DFT results

Crystal; Space group; Functional; Remark; Net magnetic moment [μB per formula unit]
Co5Al2Te3; P4/mmm; r2SCAN+rVV10; the magnetic order is undecided; 0.00
siderite (FeCO3); R-3c; r2SCAN+rVV10; in its own antiferromagnetic order; 0.00
YbScS2; No. 166; DFT (r2SCAN); -; 0.00
CsNiBr3; P63/mmc; hybrid DFT (HSE06); other calculations of this phase find no net moment; 2.0
Al2GeO5; No. 63; DFT (r2SCAN); -; 0.00
Mn3AlTe6; No. 6; hybrid DFT (HSE06); -; 12.04
TcOCl2·2H2O; No. 12; r2SCAN+rVV10; -; 0.00
ScCo3B; No. 221; BEEF-vdW; -; 1.00
sulfur(II) bromide (SBr2); No. 4; r2SCAN+D4; -; 0.00
Ti5VFe4; No. 123; DFT (r2SCAN); -; 0.00
Be3WN4; No. 31; DFT (r2SCAN); -; 0.00
Rb5Co2F12; No. 83; r2SCAN+U; the magnetic order is undecided; 1.00
IrNi4Ag3; No. 156; DFT (r2SCAN); another spin order may be lower; 3.51
La3PbN; Pm-3m; DFT-PBEsol; -; 0.00
Zr3Mn2Fe; No. 123; DFT (r2SCAN); -; 6.04
Zr5C3N2; No. 139; DFT (r2SCAN); -; 0.00
Pb3InTe4; No. 221; r2SCAN+rVV10; -; 0.00
Ag3Sn5P6; No. 217; HSEsol; -; 0.00
Ce2TcNi3Si4; P-4m2; DFT (r2SCAN); -; 1.61
RhPt4Ag3; No. 156; MS-B86bl; another spin order may be lower; 0.87
TiPt2Au; No. 129; DFT (r2SCAN); -; 0.00
ZnNi9O10; P-1; r2SCAN+U+rVV10; -; 2.0
CrNb3C2N2; No. 187; DFT-PBE; not the ground state; 2.00
rubidium germyl (RbGeH3); No. 8; r2SCAN+rVV10; -; 0.00